With r2SCAN+D3(BJ), we obtain for C3H5N3O8 (Cmc21) (remark: doubtful) a mean electron mass of 6.68 electron masses. Calculations on LaMg2Sb2 (P-3m1) with r2SCAN+rVV10 yield a nearest neighbours (Mg–Sb) of 2.82 Å and a nearest neighbours (La–Sb) of 3.32 Å. Calculations on MoCo3Al2 (P4/mmm) with DFT (r2SCAN) yield a volume of 12.1 Å³ per atom. With DFT (r2SCAN), we obtain for Ta2Nb3C2N3 (P-6m2) (keeping the Ta2Mo3C2N3 lattice) a density of states within about 0.2 eV of the Fermi level of 0.379 states/eV per atom. With r2SCAN+SOC, we obtain for In5AlN4As2 (P3m1) a density of states within about 0.4 eV of the Fermi level of 0.136 states/eV per atom. With DFT (r2SCAN), we obtain for Ba4Ir3O10 (Cmce) a net moment of 0.06 μB per atom. Calculations on MgHg2S3 (Imm2) with AMSET without the carriers' screening of phonons (r2SCAN's bands fitted to HSE06's, with spin-orbit coupling) yield a mobility of electrons at 900 K by AMSET of 37 cm²/(V s), a peak power factor with electrons at 900 K by AMSET of 3.2 μW/(cm K²), a Seebeck coefficient with 10¹⁹ electrons per cm³ at 900 K by AMSET of -222 μV/K, a peak figure of merit with electrons at 900 K for an assumed lattice of 0.24, a mobility of electrons at 900 K by AMSET along the second-best axis of 36 cm²/(V s) and a rate at which polar phonons scatter electrons in the pure crystal at 900 K of 231.9 per ps. Calculations on Sc2HfN (Immm) with SG4 yield a theoretical band gap of 0.00 eV.